Calculated properties

NaK$_{2}$SiH$_{3}$S$_{2}$ (I4cm); r²SCAN; self-trapping energy E$_{ST}$ of a hole: 0.90 eV; position of the hole polaron level relative to the valence band edge: 2.03 eV
Mo$_{4}$BiBa$_{5}$O$_{8}$F$_{21}$ (P1); r²SCAN; self-trapping energy E$_{ST}$ of a hole: 1.23 eV; position of the hole polaron level relative to the valence band edge: 2.65 eV
GaO$_{2}$H$_{2}$F (P2$_{1}$/c); r²SCAN; self-trapping energy E$_{ST}$ of a hole: 1.34 eV; position of the hole polaron level relative to the valence band edge: 3.90 eV